First-principles data

Compound; Space group; Case; Functional; Result
BaSr2Ga2Si2; #71; (010) slab, 12.1 Å film; HSE; near-Fermi-level density of states (DOS, window half-width ≈ 0.2 eV) 0.374 states/eV per atom
HfCuAl; #129; -; HSE; near-Fermi-level density of states (DOS, window half-width ≈ 0.2 eV) 0.458 states/eV per atom
Ag9Cu; C2/m; at 16 GPa; optPBE-vdW; near-Fermi-level density of states (DOS, window half-width ≈ 0.2 eV) 0.235 states/eV per atom
Fe2CoPt; #187; -; r²SCAN; "near-Fermi-level density of states (DOS, window half-width ≈ 0.2 eV) 0.911 states/eV per atom; ⟨vF⟩ 2.855 10⁵ m/s; spin polarization P close to the Fermi level -68.67 %; maximum local spin moment 2.989 Bohr magnetons"
FeAlSn; #107; +2.25% biaxial strain in the (001) plane, other dimensions held; vdW-DF-cx; "near-Fermi-level density of states (DOS, window half-width ≈ 0.2 eV) 0.196 states/eV per atom; ⟨vF⟩ 5.939 10⁵ m/s; spin polarization P close to the Fermi level 93.61 %; maximum local spin moment 1.201 Bohr magnetons"
LaPdSi; #187; -; r²SCAN+SOC; "near-Fermi-level density of states (DOS, window half-width ≈ 0.2 eV) 0.683 states/eV per atom; ⟨vF⟩ 4.096 10⁵ m/s"
MgLaSn; #139; -; HISS; near-Fermi-level density of states (DOS, window half-width ≈ 0.2 eV) 0.383 states/eV per atom
YScAu2Si2; #156; at 12 GPa; rSCAN; near-Fermi-level density of states (DOS, window half-width ≈ 0.2 eV) 0.338 states/eV per atom
In3As2; #166; -; r²SCAN; near-Fermi-level density of states (DOS, window half-width ≈ 0.2 eV) 0.290 states/eV per atom
TiMoPt4; Pmmm; -; r²SCAN; near-Fermi-level density of states (DOS, window half-width ≈ 0.2 eV) 0.571 states/eV per atom
Ti8AlSb2; #12; (100) slab, 13.3 Å film; GGA-PBEsol; near-Fermi-level density of states (DOS, window half-width ≈ 0.2 eV) 1.286 states/eV per atom
ZrTiPbN2; Cmcm; -; DFT-LDA; near-Fermi-level density of states (DOS, window half-width ≈ 0.2 eV) 0.335 states/eV per atom